Calculated properties

With r2SCAN meta-GGA, we obtain for AlRuCrHf [F4̄3m] a formation energy of -0.6 eV per atom.
With r2SCAN meta-GGA, we obtain for Sn₂In₃Co₂Zr₄ [P2/m] a sizes of spin moments (with spin-orbit coupling, Co) of 1.29 μB.
With r2SCAN meta-GGA, we obtain for Ag₅PtPd₄ [P1̄] an elastic constant (C44) of 57.1 GPa, an elastic constant (C55) of 50.7 GPa, an elastic constant (C66) of 41.3 GPa, an elastic constant (C14) of 8.3 GPa, an elastic constant (C15) of 10.4 GPa and an elastic constant (C16) of -18.6 GPa.
With r2SCAN meta-GGA, we obtain for V6PdPt [Pm-3] a mean Bader charge (V) of 0.69 e, a mean Bader charge (Pd) of -1.84 e and a mean Bader charge (Pt) of -2.32 e.
Calculations on Na2AgNiO4 [P2/m] with HSE06 hybrid DFT yield a calculated band gap of 1.6 eV.
With r2SCAN+U, we obtain for WNaF₅ [C2/c] an electron density of states mass of 17 m_e, an effective density of conduction states at 300 K of 1.7e+21 per cm³, a distance to the next conduction band of its spin of 0.95 eV, a hole density of states mass of 35 m_e, an effective density of valence states at 300 K of 5.1e+21 per cm³ and a distance to the next valence band of its spin of 0.29 eV.
With r2SCAN meta-GGA, we obtain for Fe₄Ta [I4/m] a states at the Fermi level per eV per atom of its element (Ta 5d) of 0.51 and a states at the Fermi level per eV per atom of its element (Fe 3d) of 0.45.
Calculations on PdNiSe₂ [Pnnm] with vdW-DF2 yield a density of states within about 0.2 eV of the Fermi level of 0.557 states/eV per atom.
With r2SCAN with spin–orbit coupling, we obtain for NiCo₅ [C2/m] a spin magnetisation of 1.80 T.
With r2SCAN meta-GGA, we obtain for Mg₆LaGe₂ [P4/mmm] a bulk modulus of 52 GPa.
Calculations on AuPtNi₂ [Pmmm] with r2SCAN meta-GGA yield a mean Bader charge (Ni) of 0.39 e, a mean Bader charge (Pt) of -0.45 e and a mean Bader charge (Au) of -0.33 e.
Calculations on ordered BeTe₀.₆Se₀.₄ [I4̄m2] with r2SCAN meta-GGA yield a bulk modulus of 66 GPa.